DFT results

MoVS2Se2 (P3m1) / rev-vdW-DF2 / unit cell volume (Z = 1) 112.7 Å³
tetragonal AuAgIr₂Y₄C₂ (I4/mmm) / MACE-MPA-0 (machine-learned potential) / unit cell volume 395.8 Å³ / number of atoms in the cell 20
cubic magnesium oxide (MgO) (F4̄3m) / PBEsol+D3(BJ) / cell volume V (Z = 4) 96.02 Å³
orthorhombic CmVS₃ (Pnma) / DFT (r2SCAN) / conventional cell volume 377.0 Å³ / number of atoms in the cell 20
tetragonal Co₂Pt₅Ni (I4/mmm) / DFT (r2SCAN) / unit cell volume (Z = 2) 223.5 Å³
tetragonal sodium oxide (Na₂O) (P4₂/mnm) / DFT (LDA) / unit cell volume (Z = 2) 93.72 Å³
hexagonal ReWC₂ (P6₃/mmc) / DFT (r2SCAN) / unit cell volume (Z = 2) 81.60 Å³
trigonal GaCu₂ScO₄ (P3̄m1) / MACE-MPA-0 (machine-learned potential) / volume of the unit cell (Z = 1) 99.35 Å³
orthorhombic SnSi₃CGe₃ (Pmm2) / PET-MAD-S 1.6 (machine-learned potential) / unit cell volume (8 atoms) 157.3 Å³ / volume per atom 19.67 Å³
trigonal Al₃Ga₃Sb₅P (P3m1) / DFT (PBE) / unit-cell volume (12 atoms) 343.2 Å³ / volume per atom 28.60 Å³
trigonal TiMgLiF₆ (P312) / DFT (r2SCAN) / cell volume 95.22 Å³ / number of atoms in the cell 9
hexagonal ruthenium aluminide (RuAl) (P6̄m2) / DFT (LDA) / cell volume V 26.86 Å³ / number of atoms in the cell 2
tetragonal Ti₆ThN₂ (P4̄2₁m) / DFT (r2SCAN) / unit cell volume (Z = 8) 1140 Å³ / volume per atom 15.83 Å³
Cs2TiW3O12 (R-3m) / DFT (r2SCAN) / unit cell volume (hexagonal axes) 813.2 Å³ / number of atoms in the cell 54
rhombohedral ScKTe₂ (R3̄m) / DFT (PBEsol) / cell volume V (hexagonal axes) 375.7 Å³ / number of formula units Z 3
rhombohedral ordered ZnS₀.₈Te₀.₂ (R3m) / Stillinger-Weber (force field) / cell volume V (hexagonal axes, 30 atoms) 653.2 Å³ / volume per atom 21.77 Å³
cubic GaNiV₆ (Pm3̄) / DFT (PBEsol) / unit cell volume (Z = 1) 101.6 Å³
orthorhombic Ag₂GeTe₃ (Cmc2₁) / hybrid DFT (HSE06) / unit cell volume (Z = 4) 758.1 Å³
orthorhombic Pt₁₃Fe₃ (Amm2) / DFT (r2SCAN) / unit cell volume 477.4 Å³ / number of atoms in the cell 32
monoclinic titanium orthosilicate (TiSiO₄) (P2₁/c) / DFT (PBEsol) / unit cell volume (12 atoms) 108.4 Å³ / volume per atom 9.035 Å³
Tl2HgI4 (Pnma) / r2SCAN+rVV10 / cell volume (Z = 4) 1166 Å³
monoclinic Hg₂ZnTeSSe (P2₁) / Stillinger-Weber (force field) / unit-cell volume (12 atoms) 322.8 Å³
rhombohedral ordered CdSe₀.₅Te₀.₅ (R3̄m) / DFT (PBE) / unit-cell volume (hexagonal axes, 12 atoms) 316.1 Å³
hexagonal RhTiSi (P6₃/mmc) / PBEsol+SOC / cell volume V (6 atoms) 82.43 Å³ / volume per atom 13.74 Å³
monoclinic Bi₄Se₃Te₃ (P2/m) / rev-vdW-DF2 / cell volume V 329.4 Å³ / number of formula units Z 1
trigonal V₂NiCoSb₄ (P3̄m1) / DFT (PBEsol) / cell volume V 142.3 Å³ / number of atoms in the cell 8
rhombohedral lithium niobate (R3c) / DFT (r2SCAN) / unit cell volume (hexagonal axes, 30 atoms) 317.4 Å³
rhombohedral K2Sn2O3 (R-3m) / DFT (r2SCAN) / volume of the conventional unit cell (hexagonal axes, 21 atoms) 447.2 Å³ / volume per atom 21.30 Å³
cubic SnRhZrLi (F4̄3m) / DFT (LDA) / unit cell volume 255.3 Å³ / number of atoms in the cell 16
rhombohedral BiOsBa₂O₆ (R3̄) / MACE-MPA-0 (machine-learned potential) (remark: not the ground state) / unit cell volume (hexagonal axes) 476.3 Å³ / number of formula units Z 3
orthorhombic ordered Ba₀.₅Sr₀.₅AgAs₀.₅Sb₀.₅ (Imm2) / DFT (PBEsol) / cell volume V 654.8 Å³ / number of atoms in the cell 24
monoclinic BiPt₁₆P (C2/m) / DFT (PBEsol) / unit-cell volume (Z = 2) 561.7 Å³ / volume per atom 15.60 Å³